We ran r²SCAN on Ba3 C3 Ir1 N3 [P6₃/m, no. 176] and found that its elastic modulus c11 is 92.2 GPa, its elastic modulus c12 is 54.5 GPa, its elastic modulus c13 is 22.0 GPa, its elastic modulus c33 is 116 GPa and its elastic modulus c44 is 16.0 GPa. We ran r2SCAN and HSE06 on SrCaCu2F8 [I-4] and found that its elastic modulus c11 is 138 GPa, its elastic modulus c12 is 90.1 GPa, its elastic modulus c13 is 54.0 GPa, its elastic modulus c33 is 72.5 GPa, its elastic modulus c44 is 25.0 GPa and its elastic modulus c66 is 51.0 GPa. When Au1 Cr1 S3 Sn1 [Cmcm, no. 63] is calculated with r²SCAN, the elastic modulus c11 is 102 GPa, the elastic modulus c12 is 39.0 GPa, the elastic modulus c13 is 25.3 GPa, the elastic modulus c22 is 79.1 GPa, the elastic modulus c23 is 53.8 GPa and the elastic modulus c33 is 172 GPa. When Co1 O4 Pt1 [P2₁/c, no. 14] is calculated with r2SCAN+U, the elastic modulus c11 is 355 GPa, the elastic modulus c12 is 151 GPa, the elastic modulus c13 is 136 GPa, the elastic modulus c22 is 225 GPa, the elastic modulus c23 is 125 GPa and the elastic modulus c33 is 429 GPa.